Simulation summary

At the DFT-r2SCAN level, monoclinic Ga₂Ni₈Sb (space group C2/m, monoclinic) shows a closest Ni–Ga contact distance of 2.41 Å and a closest Ni–Sb contact distance of 2.51 Å. According to r²SCAN+rVV10, monoclinic MoKRbSe₄ (space group P2₁/m, monoclinic) has a closest Mo–Se contact distance of 2.31 Å, a closest K–Se contact distance of 3.30 Å and a closest Rb–Se contact distance of 3.49 Å. According to DFT-r2SCAN, orthorhombic Fe₆MnSi (space group Cmmm, orthorhombic) has a closest Fe–Si contact distance of 2.49 Å, a closest Mn–Fe contact distance of 2.49 Å and a shortest Fe–Fe bond length of 2.51 Å. At the r²SCAN+rVV10 level, Cs4Ce3USe8 (space group R-3m) shows a closest U–Se contact distance of 2.98 Å, a closest Ce–Se contact distance of 3.00 Å and a closest Cs–Se contact distance of 3.60 Å. At the r²SCAN+rVV10 level, tetragonal BiAu₂BaSb (space group P4/nmm, tetragonal) shows a closest Au–Sb contact distance of 2.66 Å, a closest Au–Bi contact distance of 2.95 Å and a closest Ba–Au contact distance of 3.58 Å. According to DFT-r2SCAN, tetragonal PtPdNi₂Si₂ (space group P4mm, tetragonal) has a closest Ni–Si contact distance of 2.29 Å, a closest Pd–Si contact distance of 2.36 Å and a closest Pt–Si contact distance of 2.37 Å. According to r²SCAN+U, monoclinic NaCo(HCO₂)₃ (space group C2, monoclinic) has a closest H–C contact distance of 1.11 Å, a closest C–O contact distance of 1.23 Å, a closest Co–O contact distance of 2.07 Å and a closest Na–O contact distance of 2.28 Å. At the DFT-r2SCAN level, monoclinic Au₅Cu (space group C2/m, monoclinic) shows a closest Cu–Au contact distance of 2.76 Å and a shortest Au–Au bond length of 2.79 Å. According to DFT-r2SCAN, monoclinic Pt₇Ti₃ (space group C2/m, monoclinic) has a closest Ti–Pt contact distance of 2.67 Å and a shortest Pt–Pt bond length of 2.74 Å. At the DFT-r2SCAN level, orthorhombic Ag₄PtPd₃ (space group Immm, orthorhombic) shows a shortest Ag–Ag bond length of 2.76 Å, a closest Pd–Ag contact distance of 2.76 Å and a closest Pd–Pt contact distance of 2.76 Å. According to DFT-r2SCAN, Ti5Co6Ni (space group Immm) has a closest Ti–Co contact distance of 2.49 Å and a closest Co–Ni contact distance of 2.59 Å. According to DFT-r2SCAN, tetragonal Rh₄MgY₂P₃ (space group P4̄m2, tetragonal) has a closest Rh–P contact distance of 2.26 Å, a closest Mg–Rh contact distance of 2.58 Å and a closest Y–Rh contact distance of 2.99 Å. According to DFT-r2SCAN, tetragonal GaAu₂BaSi (space group P4/nmm, tetragonal) has a closest Au–Si contact distance of 2.56 Å, a closest Au–Ga contact distance of 2.68 Å and a closest Ba–Au contact distance of 3.46 Å. According to DFT-r2SCAN, tetragonal Cu₄Te₂SeS (space group I4̄2m, tetragonal) has a closest Cu–S contact distance of 2.23 Å, a closest Cu–Se contact distance of 2.36 Å and a closest Cu–Te contact distance of 2.54 Å. According to DFT-r2SCAN, tetragonal Ni₁₅Sb₄As (space group P4/mmm, tetragonal) has a closest Ni–As contact distance of 2.50 Å, a shortest Ni–Ni bond length of 2.50 Å and a closest Ni–Sb contact distance of 2.60 Å. At the r²SCAN+rVV10 level, monoclinic DyLa₂K₃Te₆ (space group C2/m, monoclinic) shows a closest Dy–Te contact distance of 3.11 Å, a closest La–Te contact distance of 3.23 Å and a closest K–Te contact distance of 3.48 Å. At the r²SCAN+U level, triclinic Mo₆O₁₁ (space group P1̄, triclinic) shows a closest Mo–O contact distance of 1.97 Å. According to r²SCAN+rVV10, tetragonal In₂CuAsSe₂ (space group I4̄m2, tetragonal) has a closest Cu–Se contact distance of 2.42 Å and a closest In–As contact distance of 2.61 Å. According to DFT-r2SCAN, hexagonal SnIrHf (space group P6̄2m, hexagonal) has a closest Ir–Sn contact distance of 2.69 Å and a closest Hf–Ir contact distance of 2.88 Å. According to DFT-r2SCAN, orthorhombic Rh₂LaO₅ (space group Pnma, orthorhombic) has a closest Rh–O contact distance of 1.98 Å and a closest La–O contact distance of 2.38 Å. According to DFT-r2SCAN, tetragonal PtY₂BaO₅ (space group P4/mbm, tetragonal) has a closest Pt–O contact distance of 2.01 Å, a closest Y–O contact distance of 2.22 Å and a closest Ba–O contact distance of 2.94 Å. At the DFT-r2SCAN level, orthorhombic Pt₂La₃Ge₃ (space group Cmcm, orthorhombic) shows a shortest Ge–Ge bond length of 2.49 Å, a closest Pt–Ge contact distance of 2.55 Å, a closest La–Pt contact distance of 3.09 Å and a closest La–Ge contact distance of 3.15 Å. At the DFT-r2SCAN level, SrIrCuAl5 (space group Imm2) shows a closest Cu–Al contact distance of 2.34 Å, a closest Ir–Al contact distance of 2.39 Å and a closest Sr–Cu contact distance of 3.26 Å. According to DFT-r2SCAN, Bi3ScTi3O12 (space group Pc) has a closest Ti–O contact distance of 1.75 Å, a closest Sc–O contact distance of 2.06 Å and a closest Bi–O contact distance of 2.20 Å.